{"formula": "La2ScSbO7", "sg": "Imma, #74", "case": "at 300 kelvin", "xc": "DFT (r2SCAN)", "cubic forces at classical thermal displacements percent of harmonic": 14, "four phonon percent of heat carrying phonons scattering": 13, "tunnelling percent of conductivity": 13}
{"formula": "hafnium zirconium niobium silicide HfZrNb2Si2", "sg": "I4mm, #107", "xc": "DFT (r2SCAN)", "lattice constant a [Å]": 3.820, "lattice constant c [Å]": 14.73, "density [g/cm³]": 7.908, "mean distance to the nearest neighbour [Å]": 2.737}
{"formula": "lacunar spinel GaTa4Se8", "case": "neutral V_{Ta}, Ta-rich", "xc": "DFT (r2SCAN)", "remark": "Another defect let the crystal relax to a form that is 6 meV per atom lower, so the crystal may be unstable, though in a metal so small a gain may come from the sampling of k-points", "defect formation energy [eV]": 1.67}
{"formula": "TmSc3O6", "sg": "Ia-3", "xc": "DFT (r2SCAN)", "energy of formation [eV/atom]": -3.88}
{"formula": "defect pyrochlore PbSnO3", "xc": "DFT (r2SCAN)", "plasma frequency [eV]": 1.53, "rms Fermi velocity [×10⁵ m/s]": 1.78, "resistivity times mean free path [×10⁻¹⁶ Ω m²]": 65.8}
{"formula": "Pb4Sn2S3Se3", "sg": "Cm", "case": "-0.5% biaxial strain in the (100) plane", "xc": "PET-OMAD-S (machine-learned potential)", "energy relative to the unstrained cell [meV/atom]": 0.228, "mean in-plane stress, positive in tension [GPa]": -0.270}
{"formula": "Pt2ZnGa2 intermetallic", "sg": "P-3m1, #164", "case": "Ag_{Zn}, on 1 of 6 sublattice sites", "xc": "DFT (r2SCAN)", "density of states within about 0.4 eV of the Fermi level [states/eV per atom]": 0.302}
{"formula": "barium tin tungsten sulfide Ba2SnWS6", "sg": "Pmn2_1, #31", "xc": "hybrid DFT (HSE06)", "computed smallest direct gap [eV]": 0.901}
{"formula": "sodium lanthanum zirconium oxide NaLaZr2O6", "sg": "R3, #146", "case": "-2.25% strain applied along the [1-100] axis", "xc": "hybrid DFT (HSE06)", "volume [Å³/atom]": 13.4}
{"formula": "Li3CmTe3", "sg": "R-3, #148", "xc": "r2SCAN+rVV10", "mean Bader charge (Li) [e]": 0.88, "mean Bader charge (Cm) [e]": 1.66, "mean Bader charge (Te) [e]": -1.43}
{"formula": "yttrium rhodium boride Y2Rh5B4", "sg": "Fmmm, #69", "xc": "DFT (r2SCAN)", "mean Bader basin volume (Y) [Å³]": 14.6, "mean Bader basin volume (Rh) [Å³]": 16.8, "mean Bader basin volume (B) [Å³]": 8.8}
{"formula": "L21 HfPd2Sn", "case": "-1.6% (001) biaxial strain", "xc": "r2SCAN+D3(BJ)+SOC", "volume [Å³/atom]": 17.4}
{"formula": "NiSeO3", "sg": "Pnma, #62", "case": "-4.5% (001) biaxial strain", "xc": "hybrid DFT (HSE06)", "remark": "not the ground state", "lattice constant a [Å]": 5.636, "lattice constant b [Å]": 7.204, "lattice constant c [Å]": 5.123, "density [g/cm³]": 5.928, "mean distance to the nearest neighbour [Å]": 1.776, "shortest distance from O to its first shell of neighbours [Å]": 1.711}
{"formula": "PbSnTeS", "sg": "Pmmm, #47", "xc": "SevenNet-0 (machine-learned potential)", "elastic Debye temperature [K]": 165.7}
{"formula": "Sr3In2Sn", "sg": "Cmmm", "xc": "DFT (r2SCAN)", "elastic constant (C11) [GPa]": 64.9, "elastic constant (C12) [GPa]": 15.6, "elastic constant (C13) [GPa]": 25.8, "elastic constant (C22) [GPa]": 49.4}
{"formula": "Mo3RuIrPt", "sg": "Amm2", "case": "neutral Ru vacancy (site 2 of 2), 36-atom cell, from the pure elements", "xc": "DFT (r2SCAN)", "defect formation energy [eV]": 3.04}